| formula | space group | functional | result |
|---|---|---|---|
| CsCuPuCl6 | C2 | r²SCAN+U+rVV10 | volume of the unit cell 538.0 Å³; number of atoms in the cell 18 |
| MgTe2 | Pnnm | r2SCAN meta-GGA | volume of the unit cell (Z = 2) 183.2 Å³; volume per atom 30.54 Å³ |
| Cd6ZrO8 | Fm-3m, No. 225 | DFT (PBEsol) | volume of the unit cell (60 atoms) 827.8 Å³; volume per atom 13.80 Å³ |
| Co2CuTe | P4mm | r2SCAN meta-GGA | volume of the unit cell (Z = 2) 136.1 Å³ |
| PdSO4 | C2/c, No. 15 | r2SCAN meta-GGA | volume of the unit cell (Z = 4) 341.0 Å³ |
| Fe2Ru(CN)6 | P-31m, No. 162 | r2SCAN meta-GGA | volume of the unit cell (15 atoms) 204.0 Å³ |
| Zr3Ti3Sn2P | P-62m | BEEF-vdW | volume of the unit cell 175.4 Å³; number of atoms in the cell 9 |
| K3TeH | Pm-3m | SG4 | volume of the unit cell (Z = 1) 149.6 Å³; volume per atom 29.92 Å³ |